According to r²SCAN+rVV10, Sn2Cd2Sb3P (space group C2, monoclinic) (T = 600 K) has a 100 × F_cubic/F_harmonic at classical thermal displacements of 27, a % of heat-carrying phonon scattering from 4ph processes of 25 and a percentage of κ_lat carried by phonon coherences of 5.
At the r²SCAN+U level, PbFe2As2O10H2 (space group C2/m, monoclinic) (T = 300 K) shows a 100 × F_cubic/F_harmonic at classical thermal displacements of 17.
At the r²SCAN level, CaGa2S4 (space group Fddd) (at 600 K) shows a 100 × F_cubic/F_harmonic at classical thermal displacements of 24, a % of heat-carrying phonon scattering from 4ph processes of 10 and a percentage of κ_lat carried by phonon coherences of 32.
At the r²SCAN level, KEuPdO3 (space group C2/m) (at 300 K) shows a 100 × F_cubic/F_harmonic at classical thermal displacements of 19, a % of heat-carrying phonon scattering from 4ph processes of 11 and a percentage of κ_lat carried by phonon coherences of 8.
At the r²SCAN level, rhombohedral BaTiO3 (space group R3m) (at 300 K) shows a 100 × F_cubic/F_harmonic at classical thermal displacements of 14, a % of heat-carrying phonon scattering from 4ph processes of 6 and a percentage of κ_lat carried by phonon coherences of 5.
At the r²SCAN+rVV10 level, MgAl2Te3Se (space group P1) (at 600 K) shows a 100 × F_cubic/F_harmonic at classical thermal displacements of 26, a % of heat-carrying phonon scattering from 4ph processes of 15 and a percentage of κ_lat carried by phonon coherences of 3.
At the r²SCAN+U level, La2TiVO6 (space group P21/c) (at 300 K) shows a 100 × F_cubic/F_harmonic at classical thermal displacements of 15, a % of heat-carrying phonon scattering from 4ph processes of 4 and a percentage of κ_lat carried by phonon coherences of 9.
According to r²SCAN+U, CrAlIn2O6 (space group R3, rhombohedral) (T = 300 K) has a 100 × F_cubic/F_harmonic at classical thermal displacements of 14, a % of heat-carrying phonon scattering from 4ph processes of 3 and a percentage of κ_lat carried by phonon coherences of 2.
At the r²SCAN level, BaHfP2O8 (space group P-3, trigonal) (T = 300 K) shows a 100 × F_cubic/F_harmonic at classical thermal displacements of 13.
At the r²SCAN level, Cr5Ge3 (space group I4/mcm, tetragonal) (T = 600 K) shows a 100 × F_cubic/F_harmonic at classical thermal displacements of 28, a % of heat-carrying phonon scattering from 4ph processes of 17 and a percentage of κ_lat carried by phonon coherences of 37.
According to r²SCAN+rVV10, PaAcS4 (space group P4/mmm, tetragonal) (T = 300 K) has a 100 × F_cubic/F_harmonic at classical thermal displacements of 17, a % of heat-carrying phonon scattering from 4ph processes of 5 and a percentage of κ_lat carried by phonon coherences of 5.
According to r²SCAN+rVV10, SnZrSe4 (space group Imm2, orthorhombic) (T = 300 K) has a 100 × F_cubic/F_harmonic at classical thermal displacements of 19, a % of heat-carrying phonon scattering from 4ph processes of 10 and a percentage of κ_lat carried by phonon coherences of 3.